When Mg5NiAg (P4/mmm) is calculated with r²SCAN, the ħω_p (intraband, unscreened) is 6.95 eV, the minimum unscreened ħω_p over polarizations is 6.85 eV, the lowest bulk plasmon energy is 10.77 eV, the −ε1/ε2 at 633 nm is 0.88, the solar absorptance at zero transmittance is 22 % and the visible transmittance T_vis at a film thickness of 10 nm is 23 %. We ran r2SCAN+rVV10 with HSE06 band edges on Li on Be's site in MgBeSn2As4 (I-4) (in the growth that favours it most) and found that its energy of formation for net charge 0 with the electron chemical potential at the VBM is 1.01 eV and its energy of formation for net charge -1 with the electron chemical potential at the VBM is 1.04 eV. When K4SbBr (C2/c) is calculated with r2SCAN+rVV10, the hull distance is 68 meV/atom, the cohesion energy is 2.29 eV/atom, the D_calc is 2.14 g cm⁻³ and the formation energy E_f calculated with spin–orbit coupling (SOC) is -0.959 eV/atom. We ran r²SCAN on wurtzite lithium bromide and found that its enthalpy of formation is -1.7 eV/atom. Experiment gives LiBr (NaCl type, Fm-3m) a formation enthalpy of -83.9 kcal/mol (298 K).